Calculated properties

Ti5WGa2 in I4/mmm; PET-OMat-S (machine-learned potential); elastic stiffness constant C44 76.75 GPa; Poisson's ratio (Voigt–Reuss–Hill average) 0.335; v_L (polycrystal) 5.133 km/s; shear sound speed (polycrystalline) 2.558 km/s; Debye temperature Θ_D from the average sound velocity 337.7 K
AlAuTa2 in I4/mmm, tetragonal; SevenNet-l3i5 (machine-learned potential); elastic stiffness constant C44 67.35 GPa; Poisson's ratio (Voigt–Reuss–Hill average) 0.406
NiRu2W in P4/mmm, tetragonal; MACE-MPA-0 (machine-learned potential); elastic stiffness constant C44 172.2 GPa; Poisson's ratio (Voigt–Reuss–Hill average) 0.301; v_L (polycrystal) 6.116 km/s; shear sound speed (polycrystalline) 3.261 km/s; Debye temperature Θ_D from the average sound velocity 455.2 K
BaTeWO6 in P3, trigonal; PET-OMat-S (machine-learned potential); elastic stiffness constant C44 26.43 GPa; Poisson's ratio (Voigt–Reuss–Hill average) 0.291; v_L (polycrystal) 3.777 km/s; shear sound speed (polycrystalline) 2.049 km/s; Debye temperature Θ_D from the average sound velocity 263.8 K
CuAuHf in P4/nmm, tetragonal; PET-OMat-S (machine-learned potential); elastic stiffness constant C44 34.67 GPa; Poisson's ratio (Voigt–Reuss–Hill average) 0.385
SnInNaO4 in I-4, tetragonal; SevenNet-l3i5+D3(BJ) (machine-learned potential); elastic stiffness constant C44 22.43 GPa; Poisson's ratio (Voigt–Reuss–Hill average) 0.356; v_L (polycrystal) 3.689 km/s; shear sound speed (polycrystalline) 1.744 km/s; Debye temperature Θ_D from the average sound velocity 222.0 K
CoReGe in P-62m, hexagonal, cell parameters taken from MnCoGe; PBEsol; elastic stiffness constant C44 150.8 GPa; maximum local spin moment 0.223 μ_B
ScPdCuSn in F-43m; HSE06; elastic stiffness constant C44 69.66 GPa; Poisson's ratio (Voigt–Reuss–Hill average) 0.366
Cu2LiSbS4 in I-4, tetragonal; PBEsol; elastic stiffness constant C44 31.94 GPa; Poisson's ratio (Voigt–Reuss–Hill average) 0.328; v_L (polycrystal) 4.702 km/s; shear sound speed (polycrystalline) 2.378 km/s; Debye temperature Θ_D from the average sound velocity 294.8 K
Ir4VSi5 in P3m1, trigonal; MACE-MPA-0 (machine-learned potential); elastic stiffness constant C44 65.02 GPa; Poisson's ratio (Voigt–Reuss–Hill average) 0.416
Ca3CuSn2 in P4/mmm; SevenNet-l3i5 (machine-learned potential); elastic stiffness constant C44 12.90 GPa; Poisson's ratio (Voigt–Reuss–Hill average) 0.361; v_L (polycrystal) 3.468 km/s; shear sound speed (polycrystalline) 1.618 km/s; Debye temperature Θ_D from the average sound velocity 181.9 K
AgCo4 in R-3m, rhombohedral; MACE-MPA-0 (machine-learned potential); elastic stiffness constant C44 51.76 GPa; Poisson's ratio (Voigt–Reuss–Hill average) 0.307; v_L (polycrystal) 5.236 km/s; shear sound speed (polycrystalline) 2.762 km/s; Debye temperature Θ_D from the average sound velocity 396.4 K
AlGa4N2As3 in R3m, rhombohedral; SevenNet-l3i5 (machine-learned potential); elastic stiffness constant C44 28.57 GPa; Poisson's ratio (Voigt–Reuss–Hill average) 0.338; H_V (empirical estimate) 4.140 GPa; v_L (polycrystal) 4.684 km/s; shear sound speed (polycrystalline) 2.319 km/s; Debye temperature Θ_D from the average sound velocity 294.6 K
YHBrI in P-3m1; PET-MAD-S 1.6+D3(BJ) (machine-learned potential); elastic stiffness constant C44 7.57 GPa; Poisson's ratio (Voigt–Reuss–Hill average) 0.235
Pd2SrSiAs in I4mm, tetragonal; PET-OMAD-S (machine-learned potential); elastic stiffness constant C44 53.53 GPa; Poisson's ratio (Voigt–Reuss–Hill average) 0.300; v_L (polycrystal) 4.655 km/s; shear sound speed (polycrystalline) 2.488 km/s; Debye temperature Θ_D from the average sound velocity 312.5 K